Crystal	Space group	Functional	Remark	E<sub>f</sub> [eV per atom]
InCoRuZr	F-43m	r2SCAN meta-GGA	-	-0.35
LaTeI	Pmmn	HSE06 hybrid DFT	-	-1.78
AlIrRuTi	F-43m	r2SCAN meta-GGA	-	-1.09
Pt<sub>3</sub>Ta<sub>2</sub>S<sub>4</sub>Se<sub>6</sub>	P3m1	HSE06+D3(BJ)	doubtful: it includes the strain energy of another functional's geometry	-0.66
GaPd<sub>2</sub>Mg	Cmcm	AM05	-	-0.70
AuAgLa<sub>2</sub>	R3m	LAK	-	-0.44
FeLuKS<sub>3</sub>	Cm	r2SCAN meta-GGA	-	-1.59
Sr<sub>2</sub>FrF<sub>5</sub>	I4/mmm	PET-MAD-S 1.6 (machine-learned potential)	-	-3.74